crystal	space group	system	theory	remark	result
RbLiSnF6	P312, No. 149	(11-20) slab, film thickness 8.1 Å	HSE	-	calculated band gap 4.59 eV
YVW2O8	P2/c, No. 13	-	r²SCAN+U	-	site moments (V) 1.61 μB; site moments (W) 0.42 μB
Ti4Ta2WMo2	P-1, No. 2	-	r²SCAN	-	energy of formation -0.06 eV per atom
TlInNpCl6	P42nm	-	HSE	-	calculated least direct gap 2.15 eV
Co5Ni3Pt2	Amm2, No. 38	sheared by +2.25% between the [010] and [001] axes	PET-OMat-S (machine-learned potential)	-	energy relative to the unstrained cell 1.761 meV/atom; shear stress 2.097 GPa
Ti3TaS6	R-3	-	r²SCAN	-	logarithmic mean energy of the phonons that couple 13.5 meV; London penetration depth without defects in r2SCAN 95 nm; coherence length without defects in r2SCAN 30 nm; spread of the superconducting gap over the Fermi surface in r2SCAN 54 %; product of λ and the phonons' mean square energy in r2SCAN 352 meV²
Tb6Ni2Sn	Immm, No. 71	-	r²SCAN	-	absorption of a small sphere in water (400 to 700 nm) 18 μm²/μm³; absorption of a small sphere in water (700 to 1350 nm) 5.7 μm²/μm³
SrBiO3(011) with a CrB4(100) overlayer	-	-	r²SCAN+rVV10	-	shortest distance across 1.68 Å; interface dipole 0.51 eV
C8H6BrN3O2	P-1, No. 2	-	r²SCAN+rVV10	-	electrons per atom (filled shells, N 2p) 3.4; band centre from the valence band top (filled shells, N 2p) -5.53 eV; electrons per atom (filled shells, Br 4p) 5.0; band centre from the valence band top (filled shells, Br 4p) -2.60 eV
InSbO4	P21/c, No. 14	O_i center, growth conditions most conducive to defect formation	r²SCAN with HSE06 band edges	further charges may be stable	formation energy with Fermi level at valence band top (charge +1) 2.43 eV; formation energy with Fermi level at valence band top (charge 0) 3.39 eV; formation energy with Fermi level at valence band top (charge -1) 6.51 eV; formation energy with Fermi level at valence band top (charge -2) 9.70 eV
LaTaO4	Cmc21	-1.5% biaxial strain in the (100) plane	GGA-PBEsol	-	lowest optical phonon at the zone centre (negative if imaginary) 41.86 cm⁻¹
TlAgCrCl6	C2, No. 5	-	r²SCAN+U+rVV10	-	nearest neighbours (Cr–Cl) 2.32 Å; nearest neighbours (Ag–Cl) 2.48 Å; nearest neighbours (Tl–Cl) 3.05 Å
Ca3Ni3Si2	Pnma, No. 62	-	r²SCAN	-	bulk modulus 55 GPa
Ti4MoIr3	I4/mmm, No. 139	-	r²SCAN	-	volume 14.9 Å³ per atom
CaMg5Bi4	P-3m1	-	PBE0	-	calculated band gap 1.11 eV
Sr3BCNCl2	Pnma, No. 62	-	r²SCAN	without LO-TO splitting	top optical phonon 1591 cm⁻¹